Computed values

Mg2In3Ga2 [P-1]
functional: r2SCAN meta-GGA
shear modulus: 16.1 GPa
Young's modulus: 43.6 GPa
Poisson ratio: 0.35
density: 5.61 g/cm³
hydrostatic bulk modulus: 48.1 GPa
universal anisotropy index: 1.6

Ca3RuGa3Ge2 [P-62m]
functional: r2SCAN meta-GGA
shear modulus: 38.2 GPa
Young's modulus: 97.0 GPa
Poisson ratio: 0.27
density: 5.31 g/cm³
hydrostatic bulk modulus: 69.5 GPa
universal anisotropy index: 0.63

Sc4Co2RuSn [R-3m]
functional: r2SCAN meta-GGA
shear modulus: 56.3 GPa
Young's modulus: 142 GPa
Poisson ratio: 0.26
density: 6.03 g/cm³
hydrostatic bulk modulus: 99.7 GPa
universal anisotropy index: 0.21

YTi2Pd9 [P4/mmm]
functional: r2SCAN meta-GGA
shear modulus: 81.4 GPa
Young's modulus: 211 GPa
Poisson ratio: 0.30
density: 10.2 g/cm³
hydrostatic bulk modulus: 173 GPa
universal anisotropy index: 0.27

In15SnO24 [R-3]
functional: r2SCAN meta-GGA
shear modulus: 62.6 GPa
Young's modulus: 167 GPa
Poisson ratio: 0.33
density: 7.01 g/cm³
hydrostatic bulk modulus: 166 GPa
universal anisotropy index: 0.01

MnNiAs [P-62m]
functional: r2SCAN meta-GGA
shear modulus: 51 GPa
Young's modulus: 134 GPa

KSr4(BO3)3 [Ama2]
functional: r2SCAN meta-GGA
shear modulus: 44.1 GPa
Young's modulus: 113 GPa
Poisson ratio: 0.28
density: 4.13 g/cm³
hydrostatic bulk modulus: 83.7 GPa
universal anisotropy index: 0.15
measured: density = 4.143 g/cm³ (powder, X-ray density, X-ray diffraction)

KRu4O8 [I4/m]
functional: r2SCAN meta-GGA
shear modulus: 53 GPa

MgTiPdAu [F-43m]
functional: r2SCAN meta-GGA
shear modulus: 42.2 GPa
Young's modulus: 115 GPa
Poisson ratio: 0.36
density: 9.52 g/cm³
hydrostatic bulk modulus: 134 GPa
universal anisotropy index: 1.5

Nb4V12SiB9 [P4/mcc]
functional: r2SCAN meta-GGA
shear modulus: 183 GPa
Young's modulus: 440 GPa

Mn3Al [I4/mmm]
functional: r2SCAN meta-GGA
shear modulus: 71 GPa
Young's modulus: 173 GPa

RhZnSb [Fm-3m]
functional: r²SCAN+rVV10
shear modulus: 39 GPa
Young's modulus: 103 GPa

Ta2CoAl3 [P6_3/mmc]
functional: r2SCAN meta-GGA
shear modulus: 128 GPa
Young's modulus: 310 GPa
Poisson ratio: 0.21
density: 9.52 g/cm³
hydrostatic bulk modulus: 179 GPa
universal anisotropy index: 0.01

C6H14AgClN2O4 [P2_1/m]
functional: r²SCAN+rVV10
shear modulus: 6.9 GPa
Young's modulus: 18.3 GPa
Poisson ratio: 0.32
density: 2.22 g/cm³
hydrostatic bulk modulus: 16.0 GPa
universal anisotropy index: 1.2

AgGaGeSiP4 [I-4]
functional: r²SCAN+rVV10
shear modulus: 51 GPa
Young's modulus: 129 GPa

Ti8AlC4 [I4/m]
functional: r2SCAN meta-GGA
shear modulus: 73 GPa
Young's modulus: 190 GPa

C15H9N3O2 [P-1]
functional: r²SCAN+rVV10
shear modulus: 6.4 GPa
Young's modulus: 16.7 GPa
Poisson ratio: 0.30
density: 1.59 g/cm³
hydrostatic bulk modulus: 13.4 GPa
universal anisotropy index: 2.8

Sc2Rh5AlB2 [P4/mbm]
functional: r2SCAN meta-GGA
shear modulus: 108 GPa
Young's modulus: 276 GPa
Poisson ratio: 0.28
density: 8.29 g/cm³
hydrostatic bulk modulus: 210 GPa
universal anisotropy index: 0.06

CaCrCoP2 [I-4m2]
functional: r2SCAN meta-GGA
shear modulus: 47.2 GPa
Young's modulus: 114 GPa
Poisson ratio: 0.21
density: 4.45 g/cm³
hydrostatic bulk modulus: 57.4 GPa
universal anisotropy index: 2.1

ScNiZn11 [C2/m]
functional: r2SCAN meta-GGA
shear modulus: 50.3 GPa
Young's modulus: 130 GPa
Poisson ratio: 0.29
density: 7.35 g/cm³
hydrostatic bulk modulus: 104 GPa
universal anisotropy index: 0.35

Ti2Pt3Al2Ge2 [P3m1]
functional: r2SCAN meta-GGA
shear modulus: 41 GPa
Young's modulus: 113 GPa

NdBi2O4I [P4/mmm]
functional: r2SCAN meta-GGA
shear modulus: 38 GPa
Young's modulus: 96 GPa

TaNi4Al3 [Im-3m]
functional: r2SCAN meta-GGA
shear modulus: 81 GPa
Young's modulus: 212 GPa

Sc5Hf3N8 [R-3m]
functional: r2SCAN meta-GGA
shear modulus: 184 GPa
Young's modulus: 439 GPa